Calculated properties

When conduction electrons in lutetium orthoniobate [P2/c] is calculated with HSE06 + spin-orbit coupling, the Seebeck coefficient α for a doping density of 1e+18/cm³ at 900 K is -813 μV/K, the Seebeck coefficient α for a doping density of 1e+19/cm³ at 900 K is -614 μV/K, the Seebeck coefficient α for a doping density of 1e+20/cm³ at 900 K is -416 μV/K and the Seebeck coefficient α for a doping density of 1e+21/cm³ at 900 K is -223 μV/K.
When p-type transport in Y$_3$AgO$_6$ [P-1] is calculated with r²SCAN + spin-orbit coupling (remark: The undoped crystal's own electrons and holes change the coefficient by 10 μV/K or more up to 10¹⁸ per cm³ at 900 K, and the second set's often at heavier doping and lower temperature too. Those values hang on the gap, and on giving electrons and holes the same relaxation time. r2SCAN usually makes a gap too narrow. HSE06 gives these bands a gap of 2.47 eV), the Seebeck coefficient α for a doping density of 1e+18/cm³ at 900 K is 787 μV/K, the Seebeck coefficient α for a doping density of 1e+19/cm³ at 900 K is 616 μV/K, the Seebeck coefficient α for a doping density of 1e+20/cm³ at 900 K is 418 μV/K and the Seebeck coefficient α for a doping density of 1e+21/cm³ at 900 K is 222 μV/K.
When conduction electrons in ZnBeSe$_2$ [Cm] is calculated with HSE06 + spin-orbit coupling, the Seebeck coefficient α for a doping density of 1e+18/cm³ at 900 K is -632 μV/K, the Seebeck coefficient α for a doping density of 1e+19/cm³ at 900 K is -435 μV/K, the Seebeck coefficient α for a doping density of 1e+20/cm³ at 900 K is -245 μV/K and the Seebeck coefficient α for a doping density of 1e+21/cm³ at 900 K is -91 μV/K.
When p-type transport in YSi$_3$N$_5$ [P2$_1$2$_1$2$_1$] is calculated with HSE06 + spin-orbit coupling, the Seebeck coefficient α for a doping density of 1e+18/cm³ at 900 K is 806 μV/K, the Seebeck coefficient α for a doping density of 1e+19/cm³ at 900 K is 608 μV/K, the Seebeck coefficient α for a doping density of 1e+20/cm³ at 900 K is 409 μV/K and the Seebeck coefficient α for a doping density of 1e+21/cm³ at 900 K is 211 μV/K.
When electrons in AgSb(SO4)2 [R-3] is calculated with HSE06 + spin-orbit coupling, the Seebeck coefficient α for a doping density of 1e+18/cm³ at 900 K is -628 μV/K, the Seebeck coefficient α for a doping density of 1e+19/cm³ at 900 K is -431 μV/K, the Seebeck coefficient α for a doping density of 1e+20/cm³ at 900 K is -241 μV/K and the Seebeck coefficient α for a doping density of 1e+21/cm³ at 900 K is -88 μV/K.
When p-type transport in Y$_3$Ag$_3$TiS$_8$ [R-3m] is calculated with HSE06 + spin-orbit coupling, the Seebeck coefficient α for a doping density of 1e+18/cm³ at 900 K is 729 μV/K, the Seebeck coefficient α for a doping density of 1e+19/cm³ at 900 K is 531 μV/K, the Seebeck coefficient α for a doping density of 1e+20/cm³ at 900 K is 333 μV/K and the Seebeck coefficient α for a doping density of 1e+21/cm³ at 900 K is 149 μV/K.
We ran HSE06 + spin-orbit coupling on p-type transport in lanthanum ditelluride [Pma2] and found that its Seebeck coefficient α for a doping density of 1e+18/cm³ at 900 K is 94 μV/K, its Seebeck coefficient α for a doping density of 1e+19/cm³ at 900 K is 97 μV/K, its Seebeck coefficient α for a doping density of 1e+20/cm³ at 900 K is 114 μV/K and its Seebeck coefficient α for a doping density of 1e+21/cm³ at 900 K is 38 μV/K.
When p-type transport in β-berlinite (aluminium orthophosphate) is calculated with HSE06 + spin-orbit coupling, the Seebeck coefficient α for a doping density of 1e+18/cm³ at 900 K is 875 μV/K, the Seebeck coefficient α for a doping density of 1e+19/cm³ at 900 K is 677 μV/K, the Seebeck coefficient α for a doping density of 1e+20/cm³ at 900 K is 478 μV/K and the Seebeck coefficient α for a doping density of 1e+21/cm³ at 900 K is 279 μV/K.
When conduction electrons in CuVO$_4$ [Imma] is calculated with r²SCAN + spin-orbit coupling (remark: The undoped crystal's own electrons and holes change the coefficient by 10 μV/K or more up to 10²⁰ per cm³ at 600 K and up to 10²⁰ at 900 K, and the second set's often at heavier doping and lower temperature too. Those values, of which some even have their sign reversed, hang on the gap, and on giving electrons and holes the same relaxation time. r2SCAN usually makes a gap too narrow. HSE06 gives these bands a gap of 1.88 eV), the Seebeck coefficient α for a doping density of 1e+18/cm³ at 900 K is 71 μV/K, the Seebeck coefficient α for a doping density of 1e+19/cm³ at 900 K is 52 μV/K, the Seebeck coefficient α for a doping density of 1e+20/cm³ at 900 K is -129 μV/K and the Seebeck coefficient α for a doping density of 1e+21/cm³ at 900 K is -221 μV/K.
We ran r²SCAN + spin-orbit coupling on conduction electrons in cubic barium metastannate [Pm-3m] and found that its Seebeck coefficient α for a doping density of 1e+18/cm³ at 900 K is -430 μV/K, its Seebeck coefficient α for a doping density of 1e+19/cm³ at 900 K is -238 μV/K and its Seebeck coefficient α for a doping density of 1e+20/cm³ at 900 K is -86 μV/K.
We ran r²SCAN + spin-orbit coupling on holes in rhombohedral Sb2Te3 [R-3m] (remark: The undoped crystal's own electrons and holes change the coefficient by 10 μV/K or more up to 10¹⁸ per cm³ at 300 K, up to 10¹⁹ at 600 K and up to 10²⁰ at 900 K, and the second set's often at heavier doping and lower temperature too. Those values hang on the gap, and on giving electrons and holes the same relaxation time. r2SCAN usually makes a gap too narrow. HSE06 gives these bands a gap of 0.04 eV) and found that its Seebeck coefficient α for a doping density of 1e+18/cm³ at 900 K is 43 μV/K, its Seebeck coefficient α for a doping density of 1e+19/cm³ at 900 K is 81 μV/K, its Seebeck coefficient α for a doping density of 1e+20/cm³ at 900 K is 198 μV/K and its Seebeck coefficient α for a doping density of 1e+21/cm³ at 900 K is 94 μV/K.
We ran HSE on p-type transport in barium neodymium niobate [Fm-3m] and found that its Seebeck coefficient α for a doping density of 1e+18/cm³ at 900 K is 881 μV/K, its Seebeck coefficient α for a doping density of 1e+19/cm³ at 900 K is 682 μV/K, its Seebeck coefficient α for a doping density of 1e+20/cm³ at 900 K is 484 μV/K and its Seebeck coefficient α for a doping density of 1e+21/cm³ at 900 K is 288 μV/K.
When conduction electrons in barium metavanadate [C222] is calculated with r²SCAN + spin-orbit coupling, the Seebeck coefficient α for a doping density of 1e+18/cm³ at 900 K is -780 μV/K, the Seebeck coefficient α for a doping density of 1e+19/cm³ at 900 K is -582 μV/K, the Seebeck coefficient α for a doping density of 1e+20/cm³ at 900 K is -383 μV/K and the Seebeck coefficient α for a doping density of 1e+21/cm³ at 900 K is -181 μV/K.
When holes in CaMg(PO4)F [C2/c] is calculated with r²SCAN + spin-orbit coupling (remark: The holes are so heavy that they may hop rather than move in bands, which the calculation assumes), the Seebeck coefficient α for a doping density of 1e+18/cm³ at 900 K is 895 μV/K, the Seebeck coefficient α for a doping density of 1e+19/cm³ at 900 K is 697 μV/K, the Seebeck coefficient α for a doping density of 1e+20/cm³ at 900 K is 499 μV/K and the Seebeck coefficient α for a doping density of 1e+21/cm³ at 900 K is 300 μV/K.
We ran r²SCAN + spin-orbit coupling on p-type transport in CaYCuSe$_2$S [Cmcm] and found that its Seebeck coefficient α for a doping density of 1e+18/cm³ at 900 K is 704 μV/K, its Seebeck coefficient α for a doping density of 1e+19/cm³ at 900 K is 511 μV/K, its Seebeck coefficient α for a doping density of 1e+20/cm³ at 900 K is 318 μV/K and its Seebeck coefficient α for a doping density of 1e+21/cm³ at 900 K is 150 μV/K.
We ran HSE06 + spin-orbit coupling on conduction electrons in beta-hafnium molybdate [C2/c] and found that its Seebeck coefficient α for a doping density of 1e+18/cm³ at 900 K is -744 μV/K, its Seebeck coefficient α for a doping density of 1e+19/cm³ at 900 K is -546 μV/K, its Seebeck coefficient α for a doping density of 1e+20/cm³ at 900 K is -350 μV/K and its Seebeck coefficient α for a doping density of 1e+21/cm³ at 900 K is -167 μV/K.
We ran r²SCAN + spin-orbit coupling on conduction electrons in Pt$_3$Sb [I4/mmm] (remark: The undoped crystal's own electrons and holes change the coefficient by 10 μV/K or more up to 10²¹ per cm³ at 300 K, up to 10²¹ at 600 K and up to 10²¹ at 900 K, and the second set's often at heavier doping and lower temperature too. Those values hang on the overlap, and on giving electrons and holes the same relaxation time. HSE06 gives these bands no gap) and found that its Seebeck coefficient α for a doping density of 1e+18/cm³ at 900 K is -7 μV/K, its Seebeck coefficient α for a doping density of 1e+19/cm³ at 900 K is -7 μV/K and its Seebeck coefficient α for a doping density of 1e+21/cm³ at 900 K is -15 μV/K.
When conduction electrons in calcium triphosphide [P-1] is calculated with r²SCAN + spin-orbit coupling (remark: The undoped crystal's own electrons and holes change the coefficient by 10 μV/K or more up to 10¹⁹ per cm³ at 300 K, up to 10¹⁹ at 600 K and up to 10²⁰ at 900 K, and the second set's often at heavier doping and lower temperature too. Those values hang on the gap, and on giving electrons and holes the same relaxation time. r2SCAN usually makes a gap too narrow. HSE06 gives these bands a gap of 0.33 eV), the Seebeck coefficient α for a doping density of 1e+18/cm³ at 900 K is -9 μV/K, the Seebeck coefficient α for a doping density of 1e+19/cm³ at 900 K is -34 μV/K and the Seebeck coefficient α for a doping density of 1e+20/cm³ at 900 K is -103 μV/K.
We ran r²SCAN + spin-orbit coupling on conduction electrons in tricalcium divanadate [R-3m] and found that its Seebeck coefficient α for a doping density of 1e+18/cm³ at 900 K is -815 μV/K, its Seebeck coefficient α for a doping density of 1e+19/cm³ at 900 K is -616 μV/K, its Seebeck coefficient α for a doping density of 1e+20/cm³ at 900 K is -418 μV/K and its Seebeck coefficient α for a doping density of 1e+21/cm³ at 900 K is -222 μV/K.
We ran HSE06 + spin-orbit coupling on holes in Rb2U2O7 [P21/c] and found that its Seebeck coefficient α for a doping density of 1e+18/cm³ at 900 K is 771 μV/K, its Seebeck coefficient α for a doping density of 1e+19/cm³ at 900 K is 572 μV/K, its Seebeck coefficient α for a doping density of 1e+20/cm³ at 900 K is 374 μV/K and its Seebeck coefficient α for a doping density of 1e+21/cm³ at 900 K is 178 μV/K.
When electrons in Ag2ScInO4 [P-3m1] is calculated with HSE06 + spin-orbit coupling, the Seebeck coefficient α for a doping density of 1e+18/cm³ at 900 K is -523 μV/K, the Seebeck coefficient α for a doping density of 1e+19/cm³ at 900 K is -327 μV/K and the Seebeck coefficient α for a doping density of 1e+20/cm³ at 900 K is -146 μV/K.
When conduction electrons in SrCu$_2$O$_4$ [I4$_1$/a] is calculated with HSE06 + spin-orbit coupling, the Seebeck coefficient α for a doping density of 1e+18/cm³ at 900 K is -776 μV/K, the Seebeck coefficient α for a doping density of 1e+19/cm³ at 900 K is -578 μV/K, the Seebeck coefficient α for a doping density of 1e+20/cm³ at 900 K is -380 μV/K and the Seebeck coefficient α for a doping density of 1e+21/cm³ at 900 K is -188 μV/K.
We ran r²SCAN + spin-orbit coupling on conduction electrons in BiCuS$_2$ [Pnma] (remark: The undoped crystal's own electrons and holes change the coefficient by 10 μV/K or more up to 10¹⁸ per cm³ at 600 K and up to 10²⁰ at 900 K, and the second set's often at heavier doping and lower temperature too. Those values hang on the gap, and on giving electrons and holes the same relaxation time. r2SCAN usually makes a gap too narrow) and found that its Seebeck coefficient α for a doping density of 1e+18/cm³ at 900 K is -192 μV/K, its Seebeck coefficient α for a doping density of 1e+19/cm³ at 900 K is -279 μV/K, its Seebeck coefficient α for a doping density of 1e+20/cm³ at 900 K is -346 μV/K and its Seebeck coefficient α for a doping density of 1e+21/cm³ at 900 K is -173 μV/K.
When electrons in cubic PbTiO3 [Pm-3m] is calculated with r²SCAN + spin-orbit coupling, the Seebeck coefficient α for a doping density of 1e+18/cm³ at 900 K is -783 μV/K, the Seebeck coefficient α for a doping density of 1e+19/cm³ at 900 K is -585 μV/K, the Seebeck coefficient α for a doping density of 1e+20/cm³ at 900 K is -386 μV/K and the Seebeck coefficient α for a doping density of 1e+21/cm³ at 900 K is -190 μV/K.